Simulation summary

Au₃Ca₃Mg₂ [P6₃/mcm, No. 193] by r²SCAN -> DOS at the Fermi level (SOC included) 0.51 per eV per atom
Sc2TiInO [P4/mmm], W substituting for Ti, 1 in 6 by r²SCAN -> lattice constant a 4.524 angstrom, unit-cell edge length c 4.085 angstrom, average distance from the dopant site to its 2 nearest neighbors 2.145 angstrom, atomic volume change ΔΩ/Ω0 -0.022 %
CuHfO₅Sn [Cc, No. 9] by r2SCAN+rVV10 -> maximum local magnetic moment 0.69 μB, magnetisation μ0M 0.12 T, energy gain of the FM state over the most stable alternative spin configuration 1.3 meV per magnetic atom
V0.5Sn0.5O2 [Pmma], random alloy by r2SCAN+U -> V/N 11.0 Å³ per atom
CaO₈TeZr₂ [Cmmm, No. 65], aluminum incorporated on the zirconium sublattice by r2SCAN with HSE06 band edges -> zero-phonon line for electron capture in charge state 0 2.45 eV, E_rel (e⁻ capture at q = 0) 1.95 eV, average vibrational quantum for electron capture by a centre of charge 0 70 meV, Huang–Rhys factor (lower bound) for electron capture in the 0 charge state 27.9, classical barrier for nonradiative electron capture in the 0 charge state 0.03 eV
CeLi₃Se₆Th₂ [C2/m, No. 12] by r²SCAN -> DOS at the Fermi level (SOC included) 0.60 per eV per atom
InRu₂Y₃ [P4/mmm, No. 123] by HSEsol -> DOS near EF (about ±0.2 eV) 0.404 states/eV per atom
CaCl₂F₈ [C2/c, No. 15] by r²SCAN -> incompressibility 22 GPa